Simulation summary

Within r²SCAN+rVV10, RbBaSb (No. 194) is found to have a unit cell volume of 237.5 Å³ and a number of formula units Z of 2.
MgAl2SiO6 (No. 148) was studied in r²SCAN+rVV10, where its unit cell volume (hexagonal axes, Z = 3) equals 265.0 Å³.
sodium barium orthovanadate (NaBaVO4) (No. 156) was studied in r2SCAN, where its unit cell volume (Z = 2) equals 214.6 Å³.
Within r2SCAN, AuO (No. 12) is found to have a unit cell volume of 127.7 Å³ and a number of formula units Z of 4.
Within PBE, CsRbSnI6 (No. 216) is found to have a unit cell volume of 1745 Å³ and a number of formula units Z of 4.
ε-gallium(II) selenide was studied in HSE06+D3, where its unit cell volume (8 atoms) equals 188.6 Å³.
goslarite (ZnSO4·7H2O) was studied in r2SCAN, where its unit cell volume (Z = 4) equals 950.4 Å³.
Within r2SCAN, Sr3Hf2ZrO9 (No. 123) is found to have a unit cell volume of 209.9 Å³ and a number of atoms in the cell of 15.
antimony telluride iodide (SbTeI) (No. 12) was studied in HSE06+D3, where its unit cell volume (12 atoms) equals 391.7 Å³ and its volume per atom equals 32.64 Å³.
Within MACE-MPA-0 (machine-learned potential), MgCdSTe (No. 26) is found to have a unit cell volume (8 atoms) of 239.5 Å³.
Within vdW-DF-cx, Hf2ZrSe5Te (Cm) is found to have a unit cell volume of 464.1 Å³, a number of formula units Z of 2 and a volume per atom of 25.78 Å³.
TaZr2W2Mo (No. 38) was studied in r²SCAN+SOC, where its unit cell volume equals 216.1 Å³, its number of formula units Z equals 2 and its volume per atom equals 18.01 Å³.
Within r2SCAN, Mg2TiCo5B2 (No. 127) is found to have a unit cell volume (20 atoms) of 216.0 Å³ and a volume per atom of 10.80 Å³.
SmAl4C3N (Cm) was studied in r2SCAN, where its unit cell volume (Z = 2) equals 220.0 Å³.
Within MACE-MPA-0 (machine-learned potential), copper(II) niobate (CuNb2O6) (No. 2) (remark: not the ground state) is found to have a unit cell volume (9 atoms) of 117.4 Å³ and a volume per atom of 13.05 Å³.
ReWZr2S8 (No. 156) was studied in rVV10, where its unit cell volume (Z = 1) equals 247.6 Å³ and its volume per atom equals 20.64 Å³.